Formula & Symmetry & System & Functional & Result \\
\hline
HgN$_{2}$ & C2/m & at a pressure of 0.5 GPa & HSE06 & calculated smallest valence-to-conduction band gap at the same k-point 0.761 eV \\
Zn$_{4}$V$_{2}$O$_{9}$ & P2$_{1}$ & electrons & HSE06 & 900 K Seebeck coefficient when doped to 1e+18 carriers per cubic centimeter -726 μV K⁻¹; 900 K Seebeck coefficient when doped to 1e+19 carriers per cubic centimeter -527 μV K⁻¹; 900 K Seebeck coefficient when doped to 1e+20 carriers per cubic centimeter -328 μV K⁻¹; 900 K Seebeck coefficient when doped to 1e+21 carriers per cubic centimeter -127 μV K⁻¹ \\
K$_{2}$NaCrCl$_{6}$ & Fm$\bar{3}$m & - & r2SCAN+SOC & local orbital moment on Cr for spin quantisation along the c axis -0.018 Bohr magnetons; orbital moment μ$_{L}$ of Cr for spins parallel to the a axis -0.018 Bohr magnetons \\
Cs$_{2}$Be$_{2}$Br$_{3}$Cl$_{3}$ & P1 & - & PBEsol & Hill-averaged shear modulus G$_{H}$ 4.03 GPa; E$_{VRH}$ 10.55 GPa; Γ-point frequency of the computational cell's topmost phonon branch 612.6 1/cm; mixing enthalpy with respect to C2/m CsBeCl$_{3}$ and C2/m CsBeBr$_{3}$ -2.807 meV per atom; Poisson's ratio (Voigt–Reuss–Hill average) 0.308; longitudinal acoustic velocity (polycrystalline average) 2.074 km/s \\